Simulation summary

With HSEsol, we obtain for Ca3ZnAl3Sn2 intermetallic (P-62m) a calculated bandgap energy of 0.00 eV. With r2SCAN meta-GGA, we obtain for Cu2Au2In intermetallic (C2/m) a ⟨ε_2^inter⟩ (800–2500 nm) of 21.